Calculated properties

## glassy Si₀.₄₇La₀.₄₄Mg₀.₀₉OxNy (N/(N+O) = 0.18)
hybrid DFT (HSE06) results
remark: a learned potential made the glass
calculated gap with tail states: 4.608 eV

## glassy Si₀.₄₇Sr₀.₄₁Ta₀.₁₂OxNy (N/(N+O) = 0.18)
DFT (r2SCAN) results
remark: a learned potential made the glass
calculated gap with tail states: 3.643 eV

## glassy Si₀.₄₆Al₀.₃₇Y₀.₁₇OxNy (N/(N+O) = 0.07)
hybrid DFT (HSE06) results
remark: a learned potential made the glass
calculated gap with tail states: 4.856 eV

## glassy Si₀.₆₁Al₀.₃₉OxNy (N/(N+O) = 0.23)
hybrid DFT (HSE06) results
remark: a learned potential made the glass
calculated gap with tail states: 4.720 eV

## glassy Si₀.₉₄Y₀.₀₆OxNy (N/(N+O) = 0.09)
hybrid DFT (HSE06) results
remark: a learned potential made the glass
calculated gap with tail states: 5.668 eV

## glassy Si₀.₇₃Al₀.₂₇OxNy (N/(N+O) = 0.2)
hybrid DFT (HSE06) results
remark: a learned potential made the glass
calculated gap with tail states: 4.810 eV

## glassy SiO₂-Al₂O₃-SrO-Y₂O₃ (23.8 mol% SrO, 19.4 mol% Al₂O₃ and 5.6 mol% Y₂O₃, balance SiO₂)
hybrid DFT (HSE06) results
remark: a learned potential made the glass
calculated gap with tail states: 5.511 eV

## amorphous Si51Al49 oxynitride with 21% N
hybrid DFT (HSE06) results
remark: a learned potential made the glass
calculated gap with tail states: 4.936 eV